First-principles data

Formula & Symmetry & Case & Functional & Remark & Result \\
\hline
SrAuScTe3 & Pnma & - & r2SCAN+rVV10 & - & Sr-site V$_{zz}$ 2.54 ×10²¹ V/m²; strontium electric field gradient (EFG) asymmetry parameter 0.66; abs(C$_Q$) for Sr 18.7 MHz; highest zero-field quadrupole resonance frequency of the Sr nuclei 3.01 MHz; Sc-site V$_{zz}$ -1.36 ×10²¹ V/m²; scandium electric field gradient (EFG) asymmetry parameter 0.31 \\
monoclinic LiAg$_3$Ru$_2$O$_6$ & C2/m, #12 & - & r²SCAN & - & abs(C$_Q$) for Ru 147 MHz; highest zero-field quadrupole resonance frequency of the Ru nuclei 44.2 MHz \\
monoclinic Tl$_2$BiP$_2$S$_7$ & C2/c, #15 & - & r2SCAN+rVV10 & - & effective mass of electrons 1.40 mₑ \\
TiN(001) on SrO(001) (rock salt structure) & - & - & r2SCAN+rVV10 & this method failed a lab check: a work of adhesion's change between two substrates & reversible work per unit area to separate the interface into two free surfaces 0.76 J m⁻²; work of adhesion (capped at twice the metal surface energy) 0.76 J m⁻²; contact angle (CA) 125 degrees \\
hexagonal ZnTe & P6$_3$mc, #186 & holmium atom occupying a zinc lattice site, 2b position, fractional coordinates 1/3, 2/3, 0.38 & HSE & 4f levels left out & ε(+/−) − E$_v$ 2.08 eV; E$_c$ − ε(+/−) 0.24 eV \\
monoclinic Hf$_2$S$_3$ & C2/m, #12 & - & r2SCAN, from the Fermi surface & - & ⟨ω$_p$⟩ 4.20 eV \\
rhombohedral CaGeIn$_4$S$_8$ & R3m, #160 & - & GGA-PBEsol & - & lowest optical phonon frequency at Γ (imaginary shown as negative) 45.55 cm^-1 \\
BaMg2P2 & P-3m1 & (10-11) surface, ending in Mg over P & r2SCAN+rVV10 & - & surface relaxation Δz of the outer Mg atoms (relative to the slab center, outward positive) -0.38 Å \\